Computed values

1. Ba2CaCu2Tl2O8 (I4/mmm), +0.8% uniaxial strain along [100]: PBEsol+DMFT Sommerfeld constant 5.00 mJ/(mol K²)
2. cubic NiGaP (F-43m, cubic): PBEsol+DMFT Sommerfeld constant 2.268 mJ/(mol K²)
3. PtNi2Al (I-4m2): PBEsol+DMFT Sommerfeld constant 15.640 mJ/(mol K²)
4. cubic CdRhNiSn (F-43m, cubic): PBEsol+DMFT Sommerfeld constant 6.636 mJ/(mol K²)
5. orthorhombic NbRhCo2Ni2 (Imm2, orthorhombic): PBEsol+DMFT Sommerfeld constant 61.50 mJ/(mol K²)
6. cubic Sc2Ti6N (Fm-3m, cubic), under uniaxial strain of -3% in the [001] direction: PBEsol+DMFT Sommerfeld constant 36.585 mJ/(mol K²)
7. tetragonal Rh5Au (P4/mmm, tetragonal), constrained to the Rh5Ni lattice: PBEsol+DMFT Sommerfeld constant 19.668 mJ/(mol K²)
8. orthorhombic Zr2V2CN3 (Cmmm, orthorhombic): PBEsol+DMFT Sommerfeld constant 17.176 mJ/(mol K²)
9. tetragonal NbZn2Ga (P4/mmm, tetragonal): PBEsol+DMFT Sommerfeld constant 2.176 mJ/(mol K²)
10. monoclinic Ti2AsS2 (C2/m, monoclinic): PBEsol+DMFT Sommerfeld constant 10.460 mJ/(mol K²)
11. hexagonal La3Rh2NiSn3 (10-10) surface (P-62m, hexagonal), 6.5 Å thin film: PBEsol+DMFT Sommerfeld constant 15.687 mJ/(mol K²)
12. Sm3CoSn (Pm-3m), on the lattice of La3CoSn: PBEsol+DMFT Sommerfeld constant 10.765 mJ/(mol K²)
13. ScFeC2 (P4/nmm): PBEsol+DMFT Sommerfeld constant 12.800 mJ/(mol K²)
14. tetragonal LaCoGe (P4/nmm, tetragonal), under biaxial strain of -0.75% in the (001) plane: PBEsol+DMFT Sommerfeld constant 12.618 mJ/(mol K²)
15. tetragonal LaCoSn6 (P4/mmm, tetragonal): PBEsol+DMFT Sommerfeld constant 19.256 mJ/(mol K²)
16. rhombohedral Co4Ag3 (R-3m, rhombohedral): PBEsol+DMFT Sommerfeld constant 114.10 mJ/(mol K²)